DFT results

At the r²SCAN+SOC level, Ta3Ti3In2 (space group I4mm, tetragonal) shows a cell volume per atom of 18 Å^3/atom.
According to r2SCAN, Ca2ZrIr3 (space group P63/mmc, hexagonal) has an electron-phonon interaction constant λel-ph of 1.98, a proportion of the total e-ph coupling strength λ carried by the three lowest-lying branches of 46 %, a superconducting transition temperature of 13 K, a Tc (anisotropic) of 15 K, a Tc^McMillan of 12 K and a superconducting transition temperature from the Allen–Dynes formula of 14 K.